## In0.625Al0.375As0.9375P0.0625/Al0.5In0.5As grown on InP(001)
HSE06 + SOC results
CBO (Al0.5In0.5As − In0.625Al0.375As0.9375P0.0625): 0.153 eV
VBO (In0.625Al0.375As0.9375P0.0625 − Al0.5In0.5As): 0.077 eV
calculated bandgap of In0.625Al0.375As0.9375P0.0625: 1.199 eV
calculated bandgap of Al0.5In0.5As: 1.429 eV

## Zn0.75Mg0.25S0.5625Te0.4375/ZnSe0.8125S0.1875 grown on GaAs(001)
HSE06 + SOC results
CBO (ZnSe0.8125S0.1875 − Zn0.75Mg0.25S0.5625Te0.4375): -0.227 eV
VBO (Zn0.75Mg0.25S0.5625Te0.4375 − ZnSe0.8125S0.1875): 0.491 eV
calculated bandgap of Zn0.75Mg0.25S0.5625Te0.4375: 2.13 eV
calculated bandgap of ZnSe0.8125S0.1875: 2.40 eV

## Hg0.5625Cd0.4375S0.625Se0.375/Hg0.125Zn0.875Se0.3125Te0.6875 grown on InP(001)
HSE06 + SOC results
CBO (Hg0.125Zn0.875Se0.3125Te0.6875 − Hg0.5625Cd0.4375S0.625Se0.375): 1.382 eV
VBO (Hg0.5625Cd0.4375S0.625Se0.375 − Hg0.125Zn0.875Se0.3125Te0.6875): -0.695 eV
calculated bandgap of Hg0.5625Cd0.4375S0.625Se0.375: 0.745 eV
calculated bandgap of Hg0.125Zn0.875Se0.3125Te0.6875: 1.432 eV

## Ga0.3125Al0.6875N/GaN grown on In0.0625Al0.9375N(0001)
HSE06 + SOC results
CBO (GaN − Ga0.3125Al0.6875N): -0.844 eV
calculated bandgap of Ga0.3125Al0.6875N: 4.74 eV
calculated bandgap of GaN: 3.30 eV

## BaTiO3/PbSn0.25Hf0.75O3 grown on BiScO3(001)
a dielectric-dependent hybrid + SOC results
remark: this method failed a lab check: barrier for electrons
CBO (PbSn0.25Hf0.75O3 − BaTiO3): 0.376 eV

## Ga0.9375In0.0625As/In0.1875Ga0.8125As0.625P0.375 grown on AlAs(001)
HSE06 + SOC results
CBO (In0.1875Ga0.8125As0.625P0.375 − Ga0.9375In0.0625As): 0.103 eV
VBO (Ga0.9375In0.0625As − In0.1875Ga0.8125As0.625P0.375): 0.150 eV
calculated bandgap of Ga0.9375In0.0625As: 1.181 eV
calculated bandgap of In0.1875Ga0.8125As0.625P0.375: 1.434 eV

## Ga0.625In0.375As/Ga0.125In0.875P grown on InP(001)
HSE06 + SOC results
CBO (Ga0.125In0.875P − Ga0.625In0.375As): 0.309 eV
VBO (Ga0.625In0.375As − Ga0.125In0.875P): 0.435 eV
calculated bandgap of Ga0.625In0.375As: 0.602 eV
calculated bandgap of Ga0.125In0.875P: 1.345 eV

## Sn0.125Ge0.875/Ge0.375Si0.625 grown on Ge0.9Sn0.1(001)
HSE06 + SOC results
CBO (Ge0.375Si0.625 − Sn0.125Ge0.875): -0.315 eV
VBO (Sn0.125Ge0.875 − Ge0.375Si0.625): 0.365 eV
calculated bandgap of Sn0.125Ge0.875: 0.280 eV
calculated bandgap of Ge0.375Si0.625: 0.330 eV

## MgSe0.75S0.25/Zn0.125Mg0.875S0.3125Se0.6875 grown on InP(001)
HSE06 + SOC results
CBO (Zn0.125Mg0.875S0.3125Se0.6875 − MgSe0.75S0.25): -0.086 eV
VBO (MgSe0.75S0.25 − Zn0.125Mg0.875S0.3125Se0.6875): -0.132 eV
calculated bandgap of MgSe0.75S0.25: 3.623 eV
calculated bandgap of Zn0.125Mg0.875S0.3125Se0.6875: 3.406 eV

## Cd0.6875Zn0.3125Te/MgTe0.75Se0.25 grown on CdTe(001)
HSE06 + SOC results
CBO (MgTe0.75Se0.25 − Cd0.6875Zn0.3125Te): 0.663 eV
VBO (Cd0.6875Zn0.3125Te − MgTe0.75Se0.25): 0.739 eV
calculated bandgap of Cd0.6875Zn0.3125Te: 1.288 eV
calculated bandgap of MgTe0.75Se0.25: 2.689 eV

## KNbO3/SrTiO3 grown on KNbO3(001)
a dielectric-dependent hybrid + SOC results
remark: this method failed a lab check: barrier for electrons
CBO (SrTiO3 − KNbO3): 0.635 eV

## In0.75Al0.25As0.875Sb0.125/Ga0.875Al0.125Sb grown on GaSb(001)
HSE06 + SOC results
CBO (Ga0.875Al0.125Sb − In0.75Al0.25As0.875Sb0.125): 0.678 eV
VBO (In0.75Al0.25As0.875Sb0.125 − Ga0.875Al0.125Sb): -0.479 eV
calculated bandgap of In0.75Al0.25As0.875Sb0.125: 0.517 eV
calculated bandgap of Ga0.875Al0.125Sb: 0.716 eV

## Ga0.625In0.375As/In0.75Ga0.25As0.875P0.125 grown on InP(001)
HSE06 + SOC results
CBO (In0.75Ga0.25As0.875P0.125 − Ga0.625In0.375As): -0.073 eV
VBO (Ga0.625In0.375As − In0.75Ga0.25As0.875P0.125): 0.037 eV
calculated bandgap of Ga0.625In0.375As: 0.602 eV
calculated bandgap of In0.75Ga0.25As0.875P0.125: 0.565 eV

## Ga0.6875Al0.3125N/Ga0.5Al0.5N grown on GaN(0001)
HSE06 + SOC results
CBO (Ga0.5Al0.5N − Ga0.6875Al0.3125N): 0.233 eV
calculated bandgap of Ga0.6875Al0.3125N: 3.795 eV
calculated bandgap of Ga0.5Al0.5N: 4.121 eV

## Cd0.625Zn0.375Se/Cd0.5625Mg0.4375S0.9375Te0.0625 grown on Zn0.625Cd0.375Se(001)
HSE06 + SOC results
CBO (Cd0.5625Mg0.4375S0.9375Te0.0625 − Cd0.625Zn0.375Se): 0.340 eV
VBO (Cd0.625Zn0.375Se − Cd0.5625Mg0.4375S0.9375Te0.0625): 0.612 eV
calculated bandgap of Cd0.625Zn0.375Se: 1.60 eV
calculated bandgap of Cd0.5625Mg0.4375S0.9375Te0.0625: 2.55 eV

## Ga0.1875Al0.8125N/Al0.9375In0.0625N grown on AlN(0001)
HSE06 + SOC results
CBO (Al0.9375In0.0625N − Ga0.1875Al0.8125N): -0.0942 eV
calculated bandgap of Ga0.1875Al0.8125N: 5.18 eV
calculated bandgap of Al0.9375In0.0625N: 4.97 eV

## Pb0.5Sr0.5SnO3/Sr0.5Ba0.5ZrO3 grown on Sr0.5Ba0.5ZrO3(001)
a dielectric-dependent hybrid + SOC results
remark: this method failed a lab check: barrier for electrons
CBO (Sr0.5Ba0.5ZrO3 − Pb0.5Sr0.5SnO3): 1.662 eV

## Al0.4375In0.5625P/GaAs grown on GaAs(110)
HSE06 + SOC results
CBO (GaAs − Al0.4375In0.5625P): -0.130 eV
VBO (Al0.4375In0.5625P − GaAs): -0.669 eV
calculated bandgap of Al0.4375In0.5625P: 2.10 eV
calculated bandgap of GaAs: 1.30 eV

## Al0.3125In0.6875P/AlSb0.375As0.625 grown on InP(001)
HSE06 + SOC results
CBO (AlSb0.375As0.625 − Al0.3125In0.6875P): 0.127 eV
VBO (Al0.3125In0.6875P − AlSb0.375As0.625): -0.439 eV
calculated bandgap of Al0.3125In0.6875P: 1.835 eV
calculated bandgap of AlSb0.375As0.625: 1.523 eV